DFT results

La2SiO4Te [Pbcm, no. 57] | r²SCAN+U ΔSCF, scaled to measurement | estimated lowest 4f→5d absorption energy of Ce³⁺: 3.42 eV